r²SCAN+rVV10 with HSE06 band edges gives F on Te's site in Cu2CdSnTe2S2 [Fmm2] (in the growth that favours it most) a formation energy with Fermi level at valence band top (charge +1) of 0.74 eV and a formation energy with Fermi level at valence band top (charge -1) of 1.20 eV.